First-principles data

We ran r²SCAN+U on BiMnNbO$_5$ (P$\bar{1}$) and found that its mean Bader charge (Bi) is 1.92 e, its mean Bader charge (Mn) is 1.59 e, its mean Bader charge (Nb) is 2.69 e and its mean Bader charge (O) is -1.24 e.
When BaPtAgSn2 (P4/nmm) is calculated with r2SCAN, the absorption of a small sphere in water (400 to 700 nm) is 29 μm²/μm³ and the absorption of a small sphere in water (700 to 1350 nm) is 6.5 μm²/μm³.
We ran r2SCAN on BaCu$_8$As$_4$ (I4/m) and found that its electrons per atom (filled shells, As 4p) is 4.3 and its band centre from the Fermi level (filled shells, As 4p) is -3.75 eV.
When Al$_2$InGa$_5$As$_7$Sb (Pm) (ε_[001] = +1%, uniaxial) is calculated with HSEsol (remark: doubtful: the result may owe much to the strain of another method's geometry), the theoretical band gap is 0.22 eV.
We ran r2SCAN on V$_2$C (Pnma) and found that its formation energy is -0.57 eV/atom. In the lab, V2C (β, hexagonal, P63/mmc) shows a formation enthalpy of -147.4 kJ/mol (298 K).
We ran r2SCAN on the 99Ru nuclear gamma resonance (NGR) spectrum of CaRu$_2$Al$_2$B (P4/mmm) and found that its isomer shift against Ru metal (Ru) is -0.26 mm/s, its quadrupole coupling (Ru) is 0.69 mm/s, its field gradient Vzz (Ru) is 8.93 ×10²¹ V/m² and its field gradient's asymmetry (Ru) is 0.47.
We ran HSE06 on H replacing O in amorphous AlMgO (atomic ratio Al:Mg:O = 28.6:14.3:57.1) (mean across sites) (remark: this method failed its lab check; a learned potential made the glass) and found that its effective correlation energy U (charge 0) is -0.88 eV.
When the (001) surface plane of BaBiBO$_4$ (C2/m) (12.8 Å thick layer) is calculated with HSE03, the theoretical band gap is 4.47 eV.